Simulation summary

When Ag2MnP2S6 in C2/c is calculated with r2SCAN+rVV10, the S_vib at 50 K is 51 J/(mol K), the S_vib at 100 K is 123 J/(mol K), the S_vib at 200 K is 245 J/(mol K), the S_vib at 298 K is 336 J/(mol K), the S_vib at 600 K is 513 J/(mol K) and the S_vib at 1000 K is 649 J/(mol K).